Task: estimate the HSE result for BaCu₅AuP₂ [#123].
Answer: calculated band gap with SOC 0.00 eV

Q: What does r²SCAN give for Li₂MgPd₂ZnGa₂ [#115]?
A: The max. NQR freq. (Zn) is 0.596 MHz.

Task: estimate the r²SCAN result for CuNi₃Se₆ [#146].
Answer: imaginary part of the interband dielectric function at 0.5 eV 127, imaginary part of the interband dielectric function at 0.75 eV 70, imaginary part of the interband dielectric function at 1 eV 41, imaginary part of the interband dielectric function at 1.25 eV 30, imaginary part of the interband dielectric function at 1.5 eV 24 and imaginary part of the interband dielectric function at 2 eV 21

Q: What does r²SCAN+D3(BJ) give for TiMoS₃Se [#156] (+2.25% uniaxial strain along [11-20])?
A: The mean strain normal to the load axis is -0.518 %.

Task: estimate the r²SCAN result for GaVO4 [C2/m].
Answer: B/G 2.49, vl 7.38 km s⁻¹, shear wave velocity 3.78 km s⁻¹, average speed of sound 4.23 km s⁻¹, θD 561 K and κL,min 1.6 W/(m·K)

Q: What does r²SCAN give for Zr₂Ru₅InB₂ [#127]?
A: The L* (CIELAB colour) is 75, the colour parameter a* is 1, the b* (CIELAB color) is -2 and the metric chroma C*ab is 2.

Task: estimate the r²SCAN result for Y₃Cu₄Ge₂ [#189].
Answer: calculated band-gap energy 0.00 eV

Q: What does r²SCAN give for MnPt [P4/mmm] (at 300 K)?
A: The median mean free path of heat carriers is 31 nm, the median group velocity of heat-carrying phonons is 2.2 km s⁻¹ and the median relaxation time τ of the heat carriers is 14 ps.

Q: What does r²SCAN with HSE06 band edges give for Li on Ca's site in CaPbF6 [Fm-3m] (remark: further charges may be stable)?
A: The acceptor level (0/-) above Ev is 2.74 eV and the acceptor level (0/-) below Ec is 3.25 eV.

Q: What does GGA-PBEsol give for Mg₃AlGaSe₆ [#160] (remark: doubtful: the gap is so narrow that the bands may be inverted)?
A: The electron band mass is 0.15 m₀.

Q: What does r²SCAN+rVV10 give for I4₁md NbP (001) on a P4/mmm K₂PtCl₄ (001) substrate?
A: The minimum interfacial distance is 2.42 angstrom and the interface dipole (ID) is 2.67 eV.

Task: estimate the r²SCAN result for Mg₃RhGa [#63].
Answer: L* (CIELAB colour) 80, colour parameter a* 3, b* (CIELAB color) 1 and metric chroma C*ab 3